Computed values

When In2PSb (space group No. 12) is calculated with DFT-PBEsol, the mean bond length between the In site and its 3 nearest neighbours is 2.730 angstrom.